Simulation summary

| Crystal | System | Theory | Remark | E(impurity at interface) − E(impurity in bulk Si) [eV] | Impurity segregation energy (interface minus bulk TiSi) [eV] | Partitioning energy (bulk TiSi minus bulk Si) [eV] | Electron Schottky barrier height shift, doped minus undoped [eV] |
|---|---|---|---|---|---|---|---|
| Si→B substitution at the TiSi(101)/Si(001) junction interface | 1.69×10¹⁴ per cm² | r²SCAN | a lone dopant may differ; an idealized interface; this method failed its lab check | -0.70 | -0.46 | -0.24 | 0.03 |